Computed values

formula, symmetry, functional, remark, result
C4H8N10O6, P-1, r2SCAN+rVV10, -, m_e* along a 5.3 m_e
fluorite-type H2Np, -, PBEsol+SOC, "not the ground state; doubtful: differences from other cells or methods may come from unequal k-meshes, smearings or other settings", density of states within about 0.2 eV of the Fermi energy 1.442 states/eV per atom; maximum spin magnetic moment on a single atom 3.148 μ_B; maximum absolute site-resolved orbital moment m_orb 2.874 μ_B